## In3GaP3Sb (Pmm2)
DFT (r2SCAN) results
unit cell volume (8 atoms): 210.3 Å³
volume per atom: 26.28 Å³

## Ta2MoB4 (Immm, orthorhombic)
SevenNet-l3i5 (machine-learned potential) results
unit cell volume: 143.7 Å³
number of formula units Z: 2

## TaMo3Se6Te2 (P-6m2, hexagonal)
rev-vdW-DF2 results
unit cell volume: 261.8 Å³
number of atoms in the cell: 12

## Li2TaAsO6 (R-3, rhombohedral)
PET-OMAD-S (machine-learned potential) results
unit cell volume (hexagonal axes): 291.4 Å³
number of formula units Z: 3